Computed values

zinc dicyanamide (space group Pnma, no. 62), holes in the valence band by r2SCAN + spin-orbit coupling (remark: The holes are so heavy that they may hop rather than move in bands, which the calculation assumes) → thermoelectric power at 300 K and a carrier density of 1e+18 cm⁻³ 805 uV/K, thermoelectric power at 300 K and a carrier density of 1e+19 cm⁻³ 606 uV/K, thermoelectric power at 300 K and a carrier density of 1e+20 cm⁻³ 408 uV/K, thermoelectric power at 300 K and a carrier density of 1e+21 cm⁻³ 208 uV/K
Li7TaO6 (space group R3), electrons by r2SCAN + spin-orbit coupling (remark: The electrons are so heavy that they may hop rather than move in bands, which the calculation assumes) → thermoelectric power at 300 K and a carrier density of 1e+18 cm⁻³ -807 uV/K, thermoelectric power at 300 K and a carrier density of 1e+19 cm⁻³ -608 uV/K, thermoelectric power at 300 K and a carrier density of 1e+20 cm⁻³ -410 uV/K, thermoelectric power at 300 K and a carrier density of 1e+21 cm⁻³ -210 uV/K
SrZn(CN₂)₂ (space group Cmcm, no. 63), mobile electrons by r2SCAN + spin-orbit coupling → thermoelectric power at 300 K and a carrier density of 1e+18 cm⁻³ -523 uV/K, thermoelectric power at 300 K and a carrier density of 1e+19 cm⁻³ -326 uV/K, thermoelectric power at 300 K and a carrier density of 1e+20 cm⁻³ -138 uV/K, thermoelectric power at 300 K and a carrier density of 1e+21 cm⁻³ -32 uV/K
strontium silver copper oxide Sr₂AgCuO₄ (space group P4/mmm, no. 123), mobile electrons by r2SCAN + spin-orbit coupling (remark: The undoped crystal's own electrons and holes change the coefficient by 10 μV/K or more up to 10²¹ per cm³ at 300 K, up to 10²¹ at 600 K and up to 10²¹ at 900 K, and the second set's often at heavier doping and lower temperature too. Those values, of which some even have their sign reversed, hang on the overlap, and on giving electrons and holes the same relaxation time. r2SCAN can close a real gap. HSE06 gives these bands no gap) → thermoelectric power at 300 K and a carrier density of 1e+18 cm⁻³ 7 uV/K, thermoelectric power at 300 K and a carrier density of 1e+19 cm⁻³ 7 uV/K, thermoelectric power at 300 K and a carrier density of 1e+20 cm⁻³ 7 uV/K, thermoelectric power at 300 K and a carrier density of 1e+21 cm⁻³ 9 uV/K